DFT results

Within r2SCAN meta-GGA, orthorhombic Ca₂Ni₂Ag (space group Immm) is found to have an interband ε2 (0.5 eV) of 40, an interband ε2 (0.75 eV) of 29, an interband ε2 (1 eV) of 25, an interband ε2 (1.25 eV) of 22, an interband ε2 (1.5 eV) of 20 and an interband ε2 (2 eV) of 16.